We ran HSE on substitutional H on the O site (HO) in amorphous ZrSiO (atomic ratio Zr:Si:O = 16.7:16.7:66.7) (site-averaged, EF at the VBM, chemical potentials referenced to molecular H2 and O2) (remark: this method failed its lab check; a learned potential made the glass) and found that its defect formation energy E_f in the +1 charge state is 0.96 eV.
When interstitial Ti in amorphous Ga2O3 (mean over sites, Fermi level at the valence band's top, against ω-Ti) is calculated with r²SCAN (remark: the same calculation in HSE06 failed its lab check; a learned potential made the glass), the defect formation energy E_f in the +3 charge state is -8.31 eV, the defect formation energy E_f in the +2 charge state is -5.98 eV and the defect formation energy E_f in the +1 charge state is -3.29 eV.
We ran r²SCAN on Mn on Ti's site in amorphous TiO2 (mean over sites, Fermi level at the valence band's top, against δ-Mn and ω-Ti) (remark: the same calculation in HSE06 failed its lab check; a learned potential made the glass) and found that its defect formation energy E_f in the +1 charge state is 3.68 eV, its defect formation energy E_f in the 0 charge state is 4.35 eV, its defect formation energy E_f in the -1 charge state is 6.21 eV and its defect formation energy E_f in the -2 charge state is 8.71 eV.
We ran r²SCAN on substitutional In on the Si site (InSi) in amorphous SiNO (atomic ratio Si:N:O = 36.4:18.2:45.5) (averaged over sites, EF = E_VBM, μ_In from tetragonal In, μ_Si from elemental Si) (remark: the same calculation in HSE06 failed its lab check in oxides; a learned potential made the glass) and found that its defect formation energy E_f in the 0 charge state is 6.07 eV, its defect formation energy E_f in the -1 charge state is 6.65 eV and its defect formation energy E_f in the -2 charge state is 11.20 eV.
We ran r²SCAN on interstitial Ag in amorphous HfO2 (mean over sites, Fermi level at the valence band's top, against fcc Ag) (remark: the same calculation in HSE06 failed its lab check; a learned potential made the glass) and found that its defect formation energy E_f in the +2 charge state is -1.00 eV, its defect formation energy E_f in the +1 charge state is -0.74 eV, its defect formation energy E_f in the 0 charge state is 2.89 eV and its defect formation energy E_f in the -1 charge state is 6.08 eV.
We ran r²SCAN on interstitial Ag in amorphous ZrO2 (mean over sites, Fermi level at the valence band's top, against fcc Ag) (remark: the same calculation in HSE06 failed its lab check; a learned potential made the glass) and found that its defect formation energy E_f in the +2 charge state is -1.24 eV, its defect formation energy E_f in the +1 charge state is -0.82 eV, its defect formation energy E_f in the 0 charge state is 2.63 eV and its defect formation energy E_f in the -1 charge state is 5.81 eV.
We ran r²SCAN on substitutional Zr on the Si site (ZrSi) in amorphous Si3N4 (EF pinned at the VBM, reservoirs: ω-Zr and elemental Si, site-averaged) (remark: the same calculation in HSE06 failed its lab check in oxides; a learned potential made the glass) and found that its defect formation energy E_f in the +1 charge state is 0.45 eV, its defect formation energy E_f in the 0 charge state is 0.31 eV and its defect formation energy E_f in the -1 charge state is 2.89 eV.
We ran r²SCAN on F on O's site in amorphous Ta2O5 (mean over sites, Fermi level at the valence band's top, against F2 molecules and O2 molecules) (remark: the same calculation in HSE06 failed its lab check; a learned potential made the glass) and found that its defect formation energy E_f in the +1 charge state is -3.20 eV, its defect formation energy E_f in the 0 charge state is 0.45 eV and its defect formation energy E_f in the -1 charge state is 4.23 eV.
When substitutional Ti on the Al site (TiAl) in amorphous AlHfO (atomic ratio Al:Hf:O = 25:12.5:62.5) (average over sites, Fermi level at the VBM, μ_Ti from ω-Ti and μ_Al from fcc Al) is calculated with r²SCAN (remark: the same calculation in HSE06 failed its lab check; a learned potential made the glass), the defect formation energy E_f in the +1 charge state is -2.18 eV, the defect formation energy E_f in the 0 charge state is 0.84 eV and the defect formation energy E_f in the -1 charge state is 5.00 eV.
When the O self-interstitial (O_i) in amorphous ZrAlO (atomic ratio Zr:Al:O = 18.2:18.2:63.6) (site mean, εF = ε_VBM, chemical potential taken from the total energy of the O2 molecule) is calculated with r²SCAN (remark: the same calculation in HSE06 failed its lab check; a learned potential made the glass), the defect formation energy E_f in the +1 charge state is 0.28 eV, the defect formation energy E_f in the 0 charge state is 0.44 eV, the defect formation energy E_f in the -1 charge state is 1.74 eV and the defect formation energy E_f in the -2 charge state is 2.83 eV.
We ran r²SCAN on an interstitial Cl atom (Cl_i) in amorphous NbO (atomic ratio Nb:O = 28.6:71.4) (site mean, εF = ε_VBM, chemical potential taken from the total energy of the Cl2 molecule) (remark: the same calculation in HSE06 failed its lab check; a learned potential made the glass) and found that its defect formation energy E_f in the +1 charge state is -0.75 eV, its defect formation energy E_f in the 0 charge state is 0.89 eV and its defect formation energy E_f in the -1 charge state is 1.52 eV.
When substitutional N on the O site (NO) in amorphous SiO (atomic ratio Si:O = 33.3:66.7) (site-averaged, EF at the VBM, chemical potentials referenced to molecular N2 and O2) is calculated with HSE (remark: this method failed its lab check; a learned potential made the glass; HSE06 spreads holes too much in silica), the defect formation energy E_f in the +1 charge state is 4.19 eV, the defect formation energy E_f in the 0 charge state is 5.38 eV and the defect formation energy E_f in the -1 charge state is 9.21 eV.
We ran HSE on H on O's site in amorphous SnO2 (mean over sites, Fermi level at the valence band's top, against H2 molecules and O2 molecules) (remark: this method failed its lab check; a learned potential made the glass; only 2 of 6 sites gave a value; the carrier often lies away from the defect) and found that its defect formation energy E_f in the -1 charge state is 6.16 eV.